compound, symmetry, system, method, remark, WF [eV], expt.
Si3Ti5, "I4/mcm, tetragonal", "(1 0 1) surface plane, a half layer of Si termination above Ti", r2SCAN, -, 4.0, Si3Ti5 (P63/mcm): work function = 3.71 eV
Ru2Sc, "P6_3/mmc, hexagonal", "(10-11) surface plane, a half layer of Ru termination above ScRu", r2SCAN, -, 3.7, -
C3MoTi3, "Cmcm, orthorhombic", (0 0 1) surface plane, r2SCAN, -, 4.2, -
HfZr5Si4, P4/m, (211) surface, r2SCAN, -, 3.7, -
Ru4SbZr3, "R-3m, rhombohedral", "(01-12) surface plane, ZrSb termination above 2 Ru", r2SCAN, -, 3.6, -
AsRuTa, "F-43m, cubic", "(1 1 1) surface plane, Ta termination above Ru", r2SCAN, -, 3.8, -
Se6TeTi2, -, "Sb atom occupying a Te lattice site (Sb_Te) in a sheet, site fraction 1/5", HSE06, doubtful, 5.9, -
AlPd2Pt, "I4/mcm, tetragonal", "(1 0 1) surface plane, d_slab = 11.1 Å", PBEsol, -, 5.0, -
Au4Sn4Th3, "I-42m, tetragonal", (1 0 0) surface plane, r2SCAN, -, 3.8, -
KHg2-type Al2Sr, -, "(1 0 1) surface plane, Sr termination above 2 Al", r2SCAN, -, 2.3, -
TiPSe, Immm, "(100) surface, 10.0 Å film", PBEsol, -, 4.8, -
Sc6Au5Ag, Cmmm, "(010) surface, 14.3 Å film", PBEsol, -, 3.7, -